At the r2SCAN meta-GGA level, SmCoSi3 (No. 107) shows an ε′(633 nm) of 1.7 and an ε″(633 nm) of 27.

At the r2SCAN meta-GGA level, Sr3Cu4Zn2 (No. 12) shows an elastic modulus c11 of 66.3 GPa, an elastic modulus c12 of 37.1 GPa, an elastic modulus c13 of 31.9 GPa, an elastic modulus c22 of 81.6 GPa, an elastic modulus c23 of 37.4 GPa and an elastic modulus c33 of 71.7 GPa.

At the HSE06 hybrid DFT level, KBePO4 (No. 33) shows a calculated direct band gap of 7.21 eV.

At the r²SCAN with HSE06 band edges level, substitutional vanadium on the Sn site in tetragonal SrSnO3 (at the chemical potential limit most favorable to the defect) shows a defect formation energy of the +1 charge state for EF at the valence band edge of -1.53 eV, a defect formation energy of the 0 charge state for EF at the valence band edge of 1.00 eV and a defect formation energy of the -1 charge state for EF at the valence band edge of 4.39 eV.

According to r2SCAN meta-GGA, Sr2Pt3O8 (C2/m) has a Vzz at the Sr nucleus of -8.62 ×10²¹ V/m², a Sr quadrupolar asymmetry parameter ηQ of 0.04, an absolute value of the nuclear quadrupole coupling constant of strontium of 63.6 MHz and a maximum strontium nuclear quadrupole resonance (NQR) frequency of 10.6 MHz.

According to r²SCAN+rVV10, Er4I5 (No. 12) has a total magnetic moment without the 4f contribution of 0.00 μB per formula unit.

At the r2SCAN meta-GGA level, ZnCdSSe (No. 8) (at 0.5 GPa) shows a lowest zone-center optical phonon frequency (negative if imaginary) of 40.39 cm-1, a ⟨ε∞⟩ of 5.880 and a static refractive index n(0) averaged over directions of 2.425.

At the r2SCAN meta-GGA level, substitutional N on the O site (3-fold site) in InMn2GaO6 (No. 146) (site fraction 1/24) shows a substitution energy E_sub of 3.5 eV.